Simulation summary

According to r2SCAN, YIrIn (P-62m) has a ⟨q_Bader⟩(Y) of 1.72 e, a ⟨q_Bader⟩(Ir) of -1.88 e and a ⟨q_Bader⟩(In) of 0.16 e.

According to r2SCAN, Y4Rh3Ag (P4/mmm) has a ⟨q_Bader⟩(Y) of 1.60 e, a ⟨q_Bader⟩(Rh) of -1.73 e and a ⟨q_Bader⟩(Ag) of -1.23 e.

According to r2SCAN, BaCa2Ga2Ge2 (Immm) has a ⟨q_Bader⟩(Ba) of 1.16 e, a ⟨q_Bader⟩(Ca) of 1.38 e, a ⟨q_Bader⟩(Ga) of -0.50 e and a ⟨q_Bader⟩(Ge) of -1.46 e.

According to r2SCAN+rVV10, Cs3Sn2Br5Cl2 (I4/mmm) has a ⟨q_Bader⟩(Cs) of 0.88 e, a ⟨q_Bader⟩(Sn) of 1.20 e, a ⟨q_Bader⟩(Br) of -0.70 e and a ⟨q_Bader⟩(Cl) of -0.78 e.

According to r2SCAN, Ti2TaMo3 (Cmmm) has a ⟨q_Bader⟩(Ti) of 1.12 e, a ⟨q_Bader⟩(Ta) of 0.40 e and a ⟨q_Bader⟩(Mo) of -0.88 e.

At the r2SCAN level, Ti4Ru3Ga (P4/mmm) shows a ⟨q_Bader⟩(Ti) of 1.36 e, a ⟨q_Bader⟩(Ru) of -1.48 e and a ⟨q_Bader⟩(Ga) of -1.00 e.

At the r2SCAN level, Hf2Zr4C3Sb3 (C2/c) shows a ⟨q_Bader⟩(Hf) of 1.71 e, a ⟨q_Bader⟩(Zr) of 1.64 e, a ⟨q_Bader⟩(C) of -2.23 e and a ⟨q_Bader⟩(Sb) of -1.10 e.

According to r2SCAN+rVV10, K2BiSbS4 (P2/m) has a ⟨q_Bader⟩(K) of 0.80 e, a ⟨q_Bader⟩(Bi) of 1.38 e, a ⟨q_Bader⟩(Sb) of 1.30 e and a ⟨q_Bader⟩(S) of -1.07 e.

According to r2SCAN, PdCu2Au3In3 (P-62m) has a ⟨q_Bader⟩(Pd) of -0.58 e, a ⟨q_Bader⟩(Cu) of 0.13 e, a ⟨q_Bader⟩(Au) of -0.58 e and a ⟨q_Bader⟩(In) of 0.69 e.

According to r2SCAN+rVV10, Ba2Cu2HfSe5 (C2/m) has a ⟨q_Bader⟩(Ba) of 1.43 e, a ⟨q_Bader⟩(Cu) of 0.36 e, a ⟨q_Bader⟩(Hf) of 2.08 e and a ⟨q_Bader⟩(Se) of -1.13 e.

According to r2SCAN, Cu3Ag (C2/m) has a ⟨q_Bader⟩(Cu) of 0.03 e and a ⟨q_Bader⟩(Ag) of -0.08 e.

At the r2SCAN level, Y3IrAl3GeSi (P-6) shows a ⟨q_Bader⟩(Y) of 1.61 e, a ⟨q_Bader⟩(Ir) of -4.31 e, a ⟨q_Bader⟩(Al) of 1.38 e, a ⟨q_Bader⟩(Ge) of -2.26 e and a ⟨q_Bader⟩(Si) of -2.39 e.

At the r2SCAN level, La4Ni3Pb4 (R3) shows a ⟨q_Bader⟩(La) of 1.27 e, a ⟨q_Bader⟩(Ni) of -0.69 e and a ⟨q_Bader⟩(Pb) of -0.75 e.

At the r2SCAN level, CsAgRu2O8 (R-3) shows a ⟨q_Bader⟩(Cs) of 0.91 e, a ⟨q_Bader⟩(Ag) of 1.00 e, a ⟨q_Bader⟩(Ru) of 2.21 e and a ⟨q_Bader⟩(O) of -0.79 e.

At the r2SCAN level, SrGeO3 (P-1) shows a ⟨q_Bader⟩(Sr) of 1.67 e, a ⟨q_Bader⟩(Ge) of 2.42 e and a ⟨q_Bader⟩(O) of -1.36 e.

According to r2SCAN+rVV10, Rb3NpS4 (P2/c) has a ⟨q_Bader⟩(Rb) of 0.80 e, a ⟨q_Bader⟩(Np) of 2.03 e and a ⟨q_Bader⟩(S) of -1.11 e.

According to r2SCAN, Mg5Rh2Zn5 (C2/m) has a ⟨q_Bader⟩(Mg) of 1.54 e, a ⟨q_Bader⟩(Rh) of -1.73 e and a ⟨q_Bader⟩(Zn) of -0.85 e.

According to r2SCAN, Sc2FeIr5B2 (P4/mbm) has a ⟨q_Bader⟩(Sc) of 1.68 e, a ⟨q_Bader⟩(Fe) of 0.75 e, a ⟨q_Bader⟩(Ir) of -0.85 e and a ⟨q_Bader⟩(B) of 0.06 e.

According to r2SCAN, Ta6O (C2/m) has a ⟨q_Bader⟩(Ta) of 0.24 e and a ⟨q_Bader⟩(O) of -1.43 e.

At the r2SCAN level, LaRhGe2Si (I4mm) shows a ⟨q_Bader⟩(La) of 1.57 e, a ⟨q_Bader⟩(Rh) of -1.04 e, a ⟨q_Bader⟩(Ge) of -0.16 e and a ⟨q_Bader⟩(Si) of -0.21 e.

At the r2SCAN+rVV10 level, Na2ErYTe4 (P2/m) shows a ⟨q_Bader⟩(Na) of 0.85 e, a ⟨q_Bader⟩(Er) of 1.81 e, a ⟨q_Bader⟩(Y) of 1.88 e and a ⟨q_Bader⟩(Te) of -1.35 e.

At the r2SCAN level, SrAu2Al2 (I4/mmm) shows a ⟨q_Bader⟩(Sr) of 1.43 e, a ⟨q_Bader⟩(Au) of -2.34 e and a ⟨q_Bader⟩(Al) of 1.63 e.

At the r2SCAN level, Ca5Zn3 (P4/mmm) shows a ⟨q_Bader⟩(Ca) of 1.18 e and a ⟨q_Bader⟩(Zn) of -1.96 e.

At the r2SCAN+rVV10 level, K3PbS3 (C2/m) shows a ⟨q_Bader⟩(K) of 0.82 e, a ⟨q_Bader⟩(Pb) of 0.86 e and a ⟨q_Bader⟩(S) of -1.11 e.

At the r2SCAN+U level, Y2CoO5 (Pnma) shows a ⟨q_Bader⟩(Y) of 2.26 e, a ⟨q_Bader⟩(Co) of 1.71 e and a ⟨q_Bader⟩(O) of -1.25 e.

According to r2SCAN, Fe3Al4 (I4/mmm) has a ⟨q_Bader⟩(Fe) of -1.52 e and a ⟨q_Bader⟩(Al) of 1.14 e.

According to r2SCAN, Li2AuSn2 (I4_1/amd) has a ⟨q_Bader⟩(Li) of 0.87 e, a ⟨q_Bader⟩(Au) of -1.33 e and a ⟨q_Bader⟩(Sn) of -0.21 e.

At the r2SCAN+U level, Bi2NiTiO6 (R3) shows a ⟨q_Bader⟩(Bi) of 1.96 e, a ⟨q_Bader⟩(Ni) of 1.35 e, a ⟨q_Bader⟩(Ti) of 2.34 e and a ⟨q_Bader⟩(O) of -1.27 e.

According to r2SCAN, MnAu3In (P2_1/m) has a ⟨q_Bader⟩(Mn) of 0.99 e, a ⟨q_Bader⟩(Au) of -0.60 e and a ⟨q_Bader⟩(In) of 0.80 e.

According to r2SCAN, CrTiVSe4 (Cm) has a ⟨q_Bader⟩(Cr) of 1.23 e, a ⟨q_Bader⟩(Ti) of 1.58 e, a ⟨q_Bader⟩(V) of 1.25 e and a ⟨q_Bader⟩(Se) of -1.02 e.

According to r2SCAN, NbAu3Zn2 (P4/mmm) has a ⟨q_Bader⟩(Nb) of 1.14 e, a ⟨q_Bader⟩(Au) of -0.76 e and a ⟨q_Bader⟩(Zn) of 0.57 e.

At the r2SCAN level, V4CrNi (P4/mmm) shows a ⟨q_Bader⟩(V) of 0.39 e, a ⟨q_Bader⟩(Cr) of -0.46 e and a ⟨q_Bader⟩(Ni) of -1.08 e.